Simulation summary

We ran r2SCAN+rVV10 on amorphous Y49Zr30Hf21 oxide (remark: a learned potential made the glass) and found that its mean Born charge (Hf) is 4.86 e, its mean Born charge (O) is -2.49 e, its mean Born charge (Y) is 3.85 e and its mean Born charge (Zr) is 4.91 e.
We ran r2SCAN+rVV10 on amorphous 60Ta2O5-20.8BaO-19.2GeO2 (mol%) (remark: a learned potential made the glass) and found that its mean Born charge (Ba) is 2.92 e, its mean Born charge (Ge) is 3.91 e, its mean Born charge (O) is -2.36 e and its mean Born charge (Ta) is 5.95 e.
We ran r2SCAN+rVV10 on amorphous Sn59In27Ga14 oxide (remark: a learned potential made the glass) and found that its mean Born charge (Ga) is 3.06 e, its mean Born charge (In) is 3.37 e, its mean Born charge (O) is -2.10 e and its mean Born charge (Sn) is 4.09 e.
We ran r2SCAN+rVV10 on amorphous 88.9ZnO·8.3Al2O3·2.8In2O3 (remark: a learned potential made the glass) and found that its mean Born charge (Al) is 2.64 e, its mean Born charge (In) is 3.06 e, its mean Born charge (O) is -2.01 e and its mean Born charge (Zn) is 2.08 e.
When a-As5Te49Se46 is calculated with r2SCAN+rVV10 (remark: a learned potential made the glass), the mean Born charge (As) is 1.86 e, the mean Born charge (Se) is -0.85 e and the mean Born charge (Te) is 0.65 e.
We ran r2SCAN+rVV10 on amorphous 85.7SiO2-14.3Y2O3 (mol%) (remark: a learned potential made the glass) and found that its mean Born charge (O) is -1.77 e, its mean Born charge (Si) is 3.26 e and its mean Born charge (Y) is 3.56 e.
When amorphous 87.2SiO2·6.4Na2O·6.4CaO is calculated with r2SCAN+rVV10 (remark: a learned potential made the glass), the mean Born charge (Ca) is 2.28 e, the mean Born charge (Na) is 1.09 e, the mean Born charge (O) is -1.62 e and the mean Born charge (Si) is 3.16 e.
We ran r2SCAN+rVV10 on a-Si62N38 (2.821 g/cc) (remark: a learned potential made the glass) and found that its mean Born charge (N) is -3.14 e and its mean Born charge (Si) is 1.93 e.